Computed values

Within r2SCAN with HSE06's shift, amorphous Sn–Ge–Sb–S (6 at.% Sn, 50 at.% Ge, 13 at.% Sb and 31 at.% S) (remark: a learned potential made the glass) is found to have an index of refraction at 1550 nm of 4.431. Within r2SCAN+rVV10, ZnIn$_3$AsSe$_4$ in P1, #1 is found to have a hydrogenic donor binding energy of 14.1 meV, an effective Bohr radius of a hydrogenic donor of 46.8 angstrom and a static dielectric constant for point-charge screening of 10.9.